Calculated properties

Compound, Symmetry, System, Method, Remark, Result
HfGeTe, P4/nmm, -, DFT (r2SCAN), -, volume-normalised absorption cross-section of a small spherical particle in water over 400–700 nm 8.8 μm²/μm³; volume-normalised absorption cross-section of a small spherical particle in water over 700–1350 nm 9.3 μm²/μm³
InSc35Sb18P18, P3m1, -, DFT (r2SCAN), -, bulk modulus B 84 GPa
Zn2CuMg2, Cmc2_1, -, DFT (r2SCAN), -, single-crystal elastic constant C44 39.4 GPa; single-crystal elastic constant C55 50.7 GPa; single-crystal elastic constant C66 49.0 GPa
Pb2Tl2Te3, C2/m, -, r2SCAN + SOC, -, VB spin splitting 0.00 meV; spin-splitting parameter α of the valence band 0.00 eV Å; spin splitting of the conduction band 0.00 meV; spin-splitting parameter α of the conduction band 0.00 eV Å
RhInZnO4, Imma, -, DFT (r2SCAN), -, magnitude of the In quadrupole coupling constant 70.6 MHz; max. NQR freq. (In) 11.3 MHz; EFG tensor eigenvalue Vzz for Rh -2.59 ×10²¹ V/m²; (Vxx − Vyy)/Vzz at the Rh site 0.49
Hg2SiGeO6, R-3, -, SCAN, doubtful: it includes the strain energy of another functional's geometry, mixing enthalpy with respect to R-3c HgGeO3 and R-3c HgSiO3 -0.876 meV per atom
AlV3Nb2, R-3m, -, DFT (r2SCAN), -, cell volume per atom 15.2 Å³ per atom
P2SSe2, C2/m, under an applied pressure of 0.5 GPa, mTASK, doubtful, average electron effective mass 0.32 m_e
LaBaNaCl6, P3, using the NaBaLaBr6 cell parameters, HSE06+BSE, doubtful, Eb (lowest direct exciton) 1.639 eV; first bright exciton energy EX 4.627 eV; index of refraction at 589 nm (excitons included) 1.769
CdZn6S7, R3m, -, Stillinger-Weber (force field), -, cell volume per atom 20.4 Å³ per atom
ordered AlAs0.2Sb0.8, R3m, -, hybrid DFT (HSE06), without LO-TO splitting, ω_max(Γ) 363 cm-1
Pt3Ca2Si5, Ibam, -, DFT (r2SCAN), -, bandwidth of hyperbolic dispersion 0.00 eV; ⟨ε2^inter⟩ (800–2500 nm) 37
Mg(0001) deposited on SrHg(111), -, -, r2SCAN+rVV10, -, work of separation 1.24 J/m2; shortest nearest-neighbour distance across the interface 2.78 Å; contact potential 0.799 eV
In4Rh4Y3, Immm, -, DFT (r2SCAN), -, volume-normalised absorption cross-section of a small spherical particle in water over 400–700 nm 18 μm²/μm³; volume-normalised absorption cross-section of a small spherical particle in water over 700–1350 nm 5.1 μm²/μm³
C5H4N2O3S2, P-1, at 1 GPa, rVV10, -, average electron effective mass 2.22 m_e
ZnPdLa2As2O2, P-4m2, -, MACE-MPA-0 (machine-learned potential), -, lowest ω_opt(Γ) (< 0 if imaginary) 56.88 cm-1
NiMg4O5, R-3m, temperature: 300, Boltzmann equation in r2SCAN+U, -, "mean relative phonon linewidth at 300 K (BTE, r2SCAN+U) 0.90 %"
Cr2FeSe4, C2/m, "(110) surface, 6.8 Å thin film", DFT-PBEsol, -, average distance from each atom to its closest neighbor 2.358 Å; distance between the top and bottom atomic planes of the slab 5.742 Å; minimum interatomic distance 2.303 Å
WMg6O8, Fm-3m, -, DFT (r2SCAN), -, cell volume per atom 10.1 Å³ per atom
W3Ti, P4/mmm, -, DFT (r2SCAN), -, unscreened plasma frequency 7.2 eV; square root of the mean-square Fermi velocity 0.60 ×10⁶ m/s; density of states at the Fermi level for both spins 0.85 per eV per atom; electron-phonon coupling strength 0.48; electron–phonon transport coupling constant λtr 0.45; phonon energy ħω where cumulative λtr(ω) reaches λtr/2 19 meV
"a-Se-As-In-Ge (18 at.% As, 9 at.% In and 8 at.% Ge, balance Se)", -, -, r2SCAN with HSE06's shift, a learned potential made the glass, refractive index (1550 nm) 2.744
Au5Ba, P6/mmm, -, DFT (r2SCAN), -, single-crystal elastic constant C11 101 GPa; single-crystal elastic constant C12 77.1 GPa; single-crystal elastic constant C13 87.0 GPa; single-crystal elastic constant C33 158 GPa; single-crystal elastic constant C44 20.4 GPa
Al8Cu4Yb, Immm, "neutral antisite ytterbium on the copper sublattice (Yb_{Cu}), 26 atoms per supercell", HSEsol, -, electronic density of states near the Fermi level (within about 0.4 eV) 0.264 states/eV per atom
RuLaSi3, I4mm, -, DFT (r2SCAN), -, EFG tensor eigenvalue Vzz for La 2.45 ×10²¹ V/m²; (Vxx − Vyy)/Vzz at the La site 0.00; magnitude of the La quadrupole coupling constant 12.2 MHz; max. NQR freq. (La) 2.62 MHz; EFG tensor eigenvalue Vzz for Ru -2.60 ×10²¹ V/m²; (Vxx − Vyy)/Vzz at the Ru site 0.00